First-principles data

Crystal; Symmetry; System; Functional; Remark; Result; observed
KTl2InF6; P21/c; -; r2SCAN; -; "electric field gradient V_zz at K -1.70 ×10²¹ V/m²; EFG asymmetry parameter η at the K site 0.21; magnitude of e²qQ/h at the K site 2.48 MHz; max. NQR freq. (K) 1.25 MHz; electric field gradient V_zz at Tl 3.32 ×10²¹ V/m²; EFG asymmetry parameter η at the Tl site 0.55"; -
Sr4La2MgRu2O12; P4/nmm; -; r2SCAN; -; "d_NN(Mg–O) 1.94 Å; d_NN(Ru–O) 1.94 Å; d_NN(La–O) 2.33 Å; d_NN(Sr–O) 2.34 Å"; -
CaCu2O2; I41/amd; -; r2SCAN; -; "modulus of elasticity in shear 30.9 GPa; Young's modulus (Y) 83.4 GPa; Poisson ratio 0.35; crystal density 5.07 g/cm³; bulk modulus B 78.4 GPa; universal anisotropy index (5G_V/G_R + K_V/K_R − 6) 0.97"; -
Cu9O10; C2/m; -; r²SCAN+U+rVV10; -; formation energy from the elements -0.72 eV atom⁻¹; -
Zn2HgS2Te; I-4m2; at 1.5 GPa; AM05; -; harmonic average of the effective mass of holes over crystal directions 0.180 m_e; -
monoclinic PtNiCu3; C2; point defect Fe_Ni, 1 out of 7; PBEsol; -; ΔE_sub 0.25 eV; -
Ba2Pd4InGa3; P-4m2; -; r2SCAN; -; "modulus of elasticity in shear 17.4 GPa; Young's modulus (Y) 48.3 GPa; Poisson ratio 0.39; crystal density 7.72 g/cm³; bulk modulus B 73.1 GPa; universal anisotropy index (5G_V/G_R + K_V/K_R − 6) 1.4"; -
cubic diamond (C); -; Al_C–H_i complex; r2SCAN; -; "association energy (energy released on pairing) for Al_C^-1 + H_i^+1 ⇌ (Al_C–H_i)^0 2.45 eV; association energy (energy released on pairing) for Al_C^-1 + H_i^0 ⇌ (Al_C–H_i)^-1 -0.28 eV; association energy (energy released on pairing) for Al_C^-1 + H_i^-1 ⇌ (Al_C–H_i)^-2 -1.23 eV"; -
cubic CrMn; Pm-3m; -; r2SCAN; -; "elastic stiffness C11 127 GPa; elastic stiffness C12 62.5 GPa; elastic stiffness C44 92.5 GPa"; -
rhombohedral Rb2K2HgP2; R-3m; -; PET-OMat-S (machine-learned potential); -; "shear modulus (VRH average) 7.22 GPa; Hill Young's modulus E_H 18.63 GPa; c11 25.28 GPa; c12 10.05 GPa; c13 6.55 GPa; c33 36.44 GPa"; -
trigonal Ba3Te2S; P-3m1; -; r²SCAN+rVV10; -; volume per atom 39.3 Å3/atom; -
orthorhombic Ti2TaW3; Cmmm; -; PET-OMAD-S (machine-learned potential); -; lowest optical-branch frequency at the BZ center (negative for an imaginary mode) 78.74 1/cm; -
chalcopyrite CdSiP2; -; -; HSE06; -; harmonic average of the effective mass of holes over crystal directions 0.304 m_e; hole mass 0.7 m_e (chalcopyrite)
orthorhombic Rb2Li2TeSe; Imma; -; mBEEF; -; formation energy from the elements -1.27 eV atom⁻¹; -
orthorhombic Mg5Ir6Al; Immm; -; PBEsol; -; "D(E) averaged from about 0.4 eV below to about 0.4 eV above E_F 0.706 states/eV per atom; shear modulus (VRH average) 79.25 GPa; Hill Young's modulus E_H 205.2 GPa; VRH Poisson's ratio 0.295; longitudinal sound speed in the polycrystalline material 4.666 km s⁻¹; polycrystalline transverse sound velocity 2.517 km s⁻¹"; -
orthorhombic Sc3GeTe2; Fddd; (001) facet, slab thickness = 6.0 Å; HISS; -; calculated band gap E_g 0.00 eV; -
rhombohedral Zr3Ta4C7; R3m; under biaxial strain of -4.5% in the (0001) plane; r2SCAN; -; "D(E) averaged from about 0.4 eV below to about 0.4 eV above E_F 0.247 states/eV per atom; strain-induced change in total energy 99.19 meV atom⁻¹; average in-plane stress (σ_xx + σ_yy)/2 (tensile > 0) -31.37 GPa"; -
defect chalcopyrite ZnIn2Te4; -; -; r²SCAN0; -; volume per atom 34.0 Å3/atom; -
BeAs2; C2/c; at 600 K; r2SCAN; -; "intragrain lattice thermal conductivity along a for a grain size of 100 nm 9.6 W/(m·K); lattice thermal conductivity κ_L of an individual 100 nm crystallite along the b axis 8.8 W/(m·K); κ_L along c in a single 100 nm grain 6.5 W/(m·K)"; -
hexagonal HfZrSbAs; P6_3mc; -; r2SCAN; -; "small-sphere absorption in water over the 400–700 nm range 13 μm²/μm³; small-sphere absorption in water over the 700–1350 nm range 6.0 μm²/μm³"; -
wolframite-type GaTaO4; -; vanadium incorporated on the Ta sublattice; r²SCAN with HSE06 band edges; further charges may be stable; "no. of unpaired electrons for defect charge +4 0.00; no. of unpaired electrons for defect charge +3 1; no. of unpaired electrons for defect charge +2 0.00; no. of unpaired electrons for defect charge +1 1; no. of unpaired electrons for defect charge 0 0.00; no. of unpaired electrons for defect charge -1 1"; -
orthorhombic Bi2CuSbSe5; Cmc2_1; -; r²SCAN+rVV10; -; "m_h* (∥ a) 0.57 m_e; hole effective mass along c 0.58 m_e; hole eff. mass (b direction) 4.6 m_e"; -
orthorhombic BiAl2SbO8; Cmmm; absolute temperature 600 K; r2SCAN; -; "intragrain lattice thermal conductivity along a for a grain size of 100 nm 7.8 W/(m·K); lattice thermal conductivity κ_L of an individual 100 nm crystallite along the b axis 5.7 W/(m·K); κ_L along c in a single 100 nm grain 8.6 W/(m·K)"; -
tetragonal CuCmOTe; P4/nmm; -; HSE06; -; calculated band gap E_g 2.21 eV; -